According to r²SCAN, RbBrO₃ (#160) has a non-polar reference's energy above the crystal of 618 meV/atom. According to r²SCAN, RuAsP (#31) has a non-polar reference's energy above the crystal of 621 meV/atom.